HSE06 with spin–orbit coupling predicts that tin hexaselenohypodiphosphate (P2₁/c) has an undoped electrical conductivity over relaxation time at 900 K of 0.00039 ×10¹⁸ per Ω m s.
r²SCAN gives Ag₈SiS₆ (Pna2₁) an n-type DOS effective mass of 0.24 m_0, an effective density of states at the conduction band edge at room temperature of 3e+18 cm⁻³, a ΔE to next CB of 0.91 eV, an effective mass (holes) of 2.6 m_0, a hole DOS mass m_dh of 2.5 m_0 and an effective density of states at the valence band edge at room temperature of 9.8e+19 cm⁻³.
r²SCAN gives Cu₂PtGa (F4̄3m) a Cu 3d orbital occupancy per atom of 9.8, a copper 3d band centre (filled states only, Fermi level at zero) of -3.08 eV, a Pt 5d orbital occupancy per atom of 9.1, a platinum 5d band centre (filled states only, Fermi level at zero) of -3.87 eV, a Ga 4s orbital occupancy per atom of 1.2 and a gallium 4s band centre (filled states only, Fermi level at zero) of -7.73 eV.
r²SCAN predicts that the (001) surface of CaGe(PO4)2 (C2/m) (ending in half a plane of Ca over O) has a theoretical surface band gap of 4.47 eV.